rubidium molybdenum sulfide (Rb2Mo9S11) (space group R-3c, rhombohedral) / DFT-HSE06 / theoretical energy band gap 0.00 eV
Cs2NaAsBr6 (space group Fm-3m, cubic) / DFT-HSE06 / theoretical energy band gap 3.19 eV
ZrAuCu intermetallic, film with its surfaces parallel to the (100) planes, thickness t ≈ 8 Å / DFT-HSE06 / theoretical energy band gap 0.00 eV
Ba3SrNb2O9 (space group P63/mmc) / DFT-r2SCAN / theoretical energy band gap 3.94 eV
zirconium titanium nickel arsenide (ZrTi2Ni4As4) (space group Pm, monoclinic) / DFT-HSE06 / theoretical energy band gap 0.00 eV
K2Fe2AlGaH12 (space group C2, monoclinic) / DD-RSH-CAM / theoretical energy band gap 4.83 eV
rubidium lithium praseodymium sulfide (RbLiPr2S4) (space group Cmcm, orthorhombic) / DFT-HSE06 (remark: 4f levels left out) / theoretical energy band gap 2.61 eV
Na2SrMg(PO4)2 (space group P2_1/c, monoclinic) / DFT-r2SCAN / theoretical energy band gap 6.06 eV
MnP-type palladium monosilicide (space group Pnma, orthorhombic), under 3 GPa pressure / HSE12 / theoretical energy band gap 0.00 eV; vs measured: PdSi (B31, Pnma) at ambient pressure: band gap 0 eV (a metal, no gap)
barium yttrium iridium oxide (Ba4YIr3O12) (space group C2/m, monoclinic) / DFT-HSE06 / theoretical energy band gap 1.23 eV
TiNi2 intermetallic (space group Cmcm, orthorhombic), +1% axial strain in the [010] direction / vdW-DF3-opt2 / theoretical energy band gap 0.00 eV
Rb2CuAuH6 (space group I4/mmm) / DFT-HSE06 / theoretical energy band gap 2.55 eV